Calculated properties

| crystal | space group | method | net moment per formula unit [μB] |
|---|---|---|---|
| TcAsS | P-1 | DFT (r2SCAN) | 0.00 |
| Zr3Te4 (zirconium telluride) | Pm, No. 6 | r²SCAN+D4 | 0.00 |